Computed values

compound	space group	case	method	result
IrRhCdPb	F-43m, cubic	on the lattice of IrRhCdGa	DFT (r2SCAN)	minimum optical phonon frequency ω_min at the Γ point (imaginary modes negative) 156.7 cm-1
Hg2Zn3S2Te3	R3m, rhombohedral	+3% shear strain between [1-100] and [11-20]	Stillinger-Weber (force field)	minimum optical phonon frequency ω_min at the Γ point (imaginary modes negative) 28.40 cm-1
TaCoCuAl	Pmm2	-	PET-OMat-S (machine-learned potential)	minimum optical phonon frequency ω_min at the Γ point (imaginary modes negative) 86.42 cm-1
ScZrN	P-6m2	-1.5% biaxial strain in the (11-20) plane	hybrid DFT (HSE06)	minimum optical phonon frequency ω_min at the Γ point (imaginary modes negative) 52.90 cm-1
Ca2ZnO3	Pnma, orthorhombic	-	hybrid DFT (HSE06)	minimum optical phonon frequency ω_min at the Γ point (imaginary modes negative) 75.67 cm-1
Sr3PbTi2O9	P-3m1, trigonal	-	MACE-MPA-0 (machine-learned potential)	minimum optical phonon frequency ω_min at the Γ point (imaginary modes negative) -108.5 cm-1
YInN2	I4_1/amd, tetragonal	-	DFT (r2SCAN)	minimum optical phonon frequency ω_min at the Γ point (imaginary modes negative) 120.2 cm-1; lattice thermal conductivity at 300 K, averaged over x, y and z 9.625 W/(m K); κL perpendicular to c at 300 K 9.508 W/(m K); c-axis lattice thermal conductivity at 300 K 9.860 W/(m K); average κL at 300 K (isotopically pure) 9.629 W/(m K)
YAlCl6	C2, monoclinic	-	rVV10	minimum optical phonon frequency ω_min at the Γ point (imaginary modes negative) 43.86 cm-1
Ga2AlBN4	P-42m, tetragonal	+0.75% biaxial strain in the (001) plane	DFT-PBEsol	minimum optical phonon frequency ω_min at the Γ point (imaginary modes negative) 198.1 cm-1; lattice thermal conductivity at 300 K, averaged over x, y and z 77.53 W/(m K); κL perpendicular to c at 300 K 83.96 W/(m K); c-axis lattice thermal conductivity at 300 K 64.67 W/(m K); average κL at 300 K (isotopically pure) 83.86 W/(m K)
SrCu2SiSe2Te2	C2, monoclinic	on the lattice of BaCu2SiSe2Te2	DFT (r2SCAN)	minimum optical phonon frequency ω_min at the Γ point (imaginary modes negative) 42.91 cm-1
CrAg3S4	P-43m	on the lattice of CrAg3Se4	DFT (r2SCAN)	minimum optical phonon frequency ω_min at the Γ point (imaginary modes negative) 38.54 cm-1
Cd2YSi2	I4/mmm, tetragonal	-	PET-MAD-S 1.6 (machine-learned potential)	minimum optical phonon frequency ω_min at the Γ point (imaginary modes negative) 74.96 cm-1